We ran PBEsol on Mg<sub>5</sub>HgSTe<sub>2</sub>Se<sub>3</sub> in Cm, #8 and found that its unit-cell volume (Z = 2) is 674.0 Å³.
We ran HSE06 on Mg<sub>2</sub>CdS<sub>2</sub>Se in Cmc2<sub>1</sub>, #36 and found that its unit-cell volume is 592.4 Å³ and its number of formula units Z is 4.
When U<sub>2</sub>SbN<sub>2</sub> in P-3m1, #164 is calculated with r²SCAN, the unit-cell volume is 96.05 Å³ and the number of formula units Z is 1.
We ran HSE06 on BaPd<sub>2</sub>Zn in Pmmn, #59 and found that its unit-cell volume (Z = 2) is 190.8 Å³ and its volume per atom is 23.84 Å³.
When CuZn<sub>3</sub> in P6<sub>3</sub>/mmc, #194 is calculated with PBE, the unit-cell volume is 109.5 Å³, the number of formula units Z is 2 and the volume per atom is 13.69 Å³.
We ran rSCAN on LaP<sub>2</sub> in Fm-3m, #225 and found that its unit-cell volume (12 atoms) is 319.1 Å³.
When C<sub>27</sub>H<sub>20</sub>OS<sub>2</sub> in P-1, #2 is calculated with rVV10, the unit-cell volume (Z = 2) is 1024 Å³ and the volume per atom is 10.24 Å³.
When Co<sub>7</sub>Ni<sub>5</sub> in Pmm2, #25 is calculated with r²SCAN, the unit-cell volume (Z = 1) is 127.6 Å³.
We ran PBEsol on BSiAsN4 in R3 and found that its unit-cell volume (hexagonal axes) is 275.0 Å³, its number of atoms in the cell is 21 and its volume per atom is 13.10 Å³.
We ran PET-OMat-S (machine-learned potential) on hcp Pb in P63/mmc and found that its unit-cell volume is 64.90 Å³, its number of atoms in the cell is 2 and its volume per atom is 32.45 Å³.
When Nb<sub>5</sub>S<sub>8</sub> in C2/m, #12 is calculated with PBE+D3(BJ), the unit-cell volume (26 atoms) is 452.2 Å³.
When LiAlO<sub>2</sub> in P6<sub>3</sub>/mmc, #194 is calculated with SevenNet-l3i5 (machine-learned potential), the unit-cell volume is 79.61 Å³ and the number of formula units Z is 2.
We ran LDA on Cd3HgSe4 in Pmn21 and found that its unit-cell volume (16 atoms) is 443.1 Å³ and its volume per atom is 27.70 Å³.
We ran PBEsol on PbGe<sub>14</sub>Si in P3m1, #156 and found that its unit-cell volume is 379.2 Å³ and its number of formula units Z is 1.
When NaBa3BiO6 in R-3c is calculated with r2SCANh, the unit-cell volume (hexagonal axes) is 1133 Å³ and the number of atoms in the cell is 66.
We ran r²SCAN on ScZrGe<sub>2</sub>As<sub>2</sub> in P4mm, #99 and found that its unit-cell volume is 114.8 Å³ and its number of formula units Z is 1.
When FePt<sub>4</sub>Pd<sub>3</sub> in I4/mmm, #139 is calculated with MACE-MPA-0 (machine-learned potential), the unit-cell volume (Z = 2) is 242.3 Å³.
We ran r²SCAN on Mg<sub>4</sub>GaSn<sub>5</sub> in P4/mmm, #123 and found that its unit-cell volume (Z = 1) is 234.2 Å³ and its volume per atom is 23.42 Å³.
We ran AM05 on K<sub>2</sub>Sn<sub>2</sub>S<sub>5</sub> in C2/c, #15 and found that its unit-cell volume (36 atoms) is 974.5 Å³.
When TaGa<sub>2</sub>Al<sub>3</sub> in P-4m2, #115 is calculated with optB88-vdW, the unit-cell volume is 104.3 Å³, the number of atoms in the cell is 6 and the volume per atom is 17.39 Å³.
When WRuO4 in Cmmm is calculated with PET-OMAD-S (machine-learned potential), the unit-cell volume (Z = 2) is 129.1 Å³ and the volume per atom is 10.76 Å³.
We ran r²SCAN on Mg3CoPd2In3 in P-62m and found that its unit-cell volume (9 atoms) is 162.9 Å³.
We ran r2SCAN+rVV10 on HfPtPb in Cmcm, #63 and found that its unit-cell volume is 282.7 Å³ and its number of atoms in the cell is 12.
We ran PBEsol on IrRu<sub>3</sub>O<sub>8</sub> in Immm, #71 and found that its unit-cell volume (24 atoms) is 248.0 Å³.